We ran r2SCAN on Ru2Al9 in P21/c and found that its energy above the ground-state hull is 60 meV/atom, its cohesive energy per atom is 4.46 eV atom⁻¹, its density of states at the Fermi level is 0.38 per eV per atom, its band value of the electronic specific heat coefficient is 10.0 mJ/(mol K²) and its density is 4.15 g cm⁻³. When Ge3Se2S in C2/m is calculated with r2SCAN, the energy above the ground-state hull is 128 meV/atom, the cohesive energy per atom is 3.41 eV atom⁻¹, the density of states at the Fermi level is 0.002 per eV per atom, the band value of the electronic specific heat coefficient is 0.030 mJ/(mol K²) and the density is 5.28 g cm⁻³. When ScTa5C5 in C2/m is calculated with r2SCAN, the energy above the ground-state hull is 28 meV/atom, the cohesive energy per atom is 8.19 eV atom⁻¹, the density of states at the Fermi level is 0.27 per eV per atom, the band value of the electronic specific heat coefficient is 7.0 mJ/(mol K²), the density is 12.64 g cm⁻³ and the heat of formation with spin-orbit effects included is -0.751 eV atom⁻¹. We ran r2SCAN+rVV10 on Ta2RhSe6 in C2/m and found that its energy above the ground-state hull is 56 meV/atom, its cohesive energy per atom is 5.08 eV atom⁻¹, its density of states at the Fermi level is 0.30 per eV per atom, its band value of the electronic specific heat coefficient is 6.30 mJ/(mol K²), its density is 7.76 g cm⁻³ and its heat of formation with spin-orbit effects included is -0.780 eV atom⁻¹. We ran r2SCAN on ThCr2Si2-type TlCo2S2 in I4/mmm and found that its energy above the ground-state hull is 54 meV/atom, its cohesive energy per atom is 3.87 eV atom⁻¹, its density of states at the Fermi level is 0.39 per eV per atom, its band value of the electronic specific heat coefficient is 4.60 mJ/(mol K²), its density is 6.81 g cm⁻³ and its heat of formation with spin-orbit effects included is -0.353 eV atom⁻¹. When Mg2AlSi in P21/m is calculated with r2SCAN, the energy above the ground-state hull is 143 meV/atom, the cohesive energy per atom is 2.93 eV atom⁻¹, the density of states at the Fermi level is 0.23 per eV per atom, the band value of the electronic specific heat coefficient is 2.20 mJ/(mol K²) and the density is 2.27 g cm⁻³. We ran r2SCAN on Hf3NbSn2C2 in P3m1 and found that its energy above the ground-state hull is 16 meV/atom, its cohesive energy per atom is 6.65 eV atom⁻¹, its density of states at the Fermi level is 0.45 per eV per atom, its band value of the electronic specific heat coefficient is 8.48 mJ/(mol K²), its density is 10.93 g cm⁻³ and its heat of formation with spin-orbit effects included is -0.740 eV atom⁻¹. We ran r2SCAN on Sr2IrPd3Sn4 in P-4m2 and found that its energy above the ground-state hull is 18 meV/atom, its cohesive energy per atom is 4.29 eV atom⁻¹, its density of states at the Fermi level is 0.51 per eV per atom, its band value of the electronic specific heat coefficient is 12.0 mJ/(mol K²), its density is 8.41 g cm⁻³ and its heat of formation with spin-orbit effects included is -0.673 eV atom⁻¹. When Zr6CuAl2 in P-62m is calculated with r2SCAN, the energy above the ground-state hull is 33 meV/atom, the cohesive energy per atom is 5.30 eV atom⁻¹, the density of states at the Fermi level is 1.01 per eV per atom, the band value of the electronic specific heat coefficient is 21.42 mJ/(mol K²) and the density is 5.96 g cm⁻³. When Rh2SiBi in Pmc21 is calculated with r2SCAN, the energy above the ground-state hull is 219 meV/atom, the cohesive energy per atom is 4.86 eV atom⁻¹, the density of states at the Fermi level is 0.20 per eV per atom, the band value of the electronic specific heat coefficient is 1.88 mJ/(mol K²), the density is 10.44 g cm⁻³ and the heat of formation with spin-orbit effects included is -0.358 eV atom⁻¹. We ran r2SCAN on TaVGeC in P-6m2 and found that its energy above the ground-state hull is 30 meV/atom, its cohesive energy per atom is 6.54 eV atom⁻¹, its density of states at the Fermi level is 0.39 per eV per atom, its band value of the electronic specific heat coefficient is 3.68 mJ/(mol K²), its density is 10.11 g cm⁻³ and its heat of formation with spin-orbit effects included is -0.514 eV atom⁻¹. We ran r2SCAN on Li2AgIrCl8 in P-1 and found that its energy above the ground-state hull is 24 meV/atom, its cohesive energy per atom is 3.03 eV atom⁻¹, its density of states at the Fermi level is 0.49 per eV per atom, its band value of the electronic specific heat coefficient is 14.0 mJ/(mol K²), its density is 3.61 g cm⁻³ and its heat of formation with spin-orbit effects included is -1.077 eV atom⁻¹.